Calculated properties

## Sr$_3$Fe$_2$Ge$_3$O$_{12}$ (Ia$\bar{3}$d)
r2SCAN+U results
m$_e$*: 6.30 m0

## Li$_2$TlGaSe$_4$ (I$\bar{4}$)
r2SCAN+rVV10 results
m$_e$*: 0.30 m0

## InAl3AsSb3 (R3m)
HSE results
m$_e$*: 0.10 m0

## Li$_2$ThBi$_2$ (P$\bar{3}$m1)
r2SCAN+SOC results
m$_e$*: 0.41 m0

## Mg$_2$BeCd$_3$Te$_6$ (P3m1), -0.5% equibiaxial strain in (0001)
HSE results
m$_e$*: 0.15 m0

## Cs2LiNd(BO3)2 (Pbcm)
r²SCAN results
m$_e$*: 1.50 m0

## VF5 (P21)
r2SCAN+rVV10 results
m$_e$*: 8.40 m0

## In$_3$Ga$_2$P$_5$ (Imm2)
r²SCAN results
m$_e$*: 0.10 m0

## CaPAsO$_6$ (P312), at the lattice parameters of CaSbAsO$_6$
HSE results
m$_e$*: 0.45 m0

## K2Pd(SCN)4 (P21/c)
r²SCAN results
m$_e$*: 16.00 m0

## Na$_2$Al$_2$TeS$_3$ (C2)
r2SCAN+rVV10 results
m$_e$*: 0.34 m0

## WMoSe$_2$S$_2$ (P$\bar{3}$m1)
r2SCAN+rVV10 results
m$_e$*: 0.44 m0